Task: estimate the r²SCAN shifted to the HSE06 gap result for BaNpMoO6 (P312).
Answer: refractive index at long wavelengths 2.18, electronic permittivity 4.77, refractive index at 589 nm 2.47, birefringence at long wavelengths 0.339, birefringence at 589 nm 0.690 and onset of direct absorption at 1 per μm 2.40 eV

Q: What does r²SCAN+rVV10 shifted to the HSE06 gap give for CsYFeS3 (P21/m)?
A: The refractive index at long wavelengths is 2.18, the electronic permittivity is 4.74, the refractive index at 589 nm is 2.61, the birefringence at long wavelengths is 0.388 and the onset of direct absorption at 1 per μm is 2.24 eV.